DFT results

Task: estimate the HSE06 hybrid DFT result for Lu2ZnNi2 (space group Immm) (-4.5% strain along the [100] axis, no transverse cell relaxation).
Answer: computed band gap 0.00 eV

Q: What does HSE06 hybrid DFT give for Cu2PdTe4 (space group Imma)?
A: The computed band gap is 0.00 eV.

Q: What does DFT-LDA give for half-Heusler LiZnAs (space group F-43m)?
A: The computed band gap is 0.79 eV.
In experiments on LiZnAs (F-43m), the band gap is 1.51 eV.

Task: estimate the OFR2 result for CaLaPdAu (space group Amm2) (at the lattice parameters of CaLaPdCu).
Answer: computed band gap 0.00 eV